DFT results

r²SCAN predicts that crystalline IrRe on an a-Al2O3 substrate (remark: a learned potential made the glass) has a work function of the parted electrode of 5.270 eV and a unrelaxed work of separation of 1.744 J/m². r²SCAN predicts that Al3Cd on an a-Al2O3 substrate (remark: a learned potential made the glass) has a work function of the parted electrode of 4.12 eV and a unrelaxed work of separation of 1.34 J/m². r²SCAN gives Pb3Cr on amorphous Al2O3 (remark: a learned potential made the glass) a work function of the parted electrode of 3.89 eV and a unrelaxed work of separation of 0.250 J/m².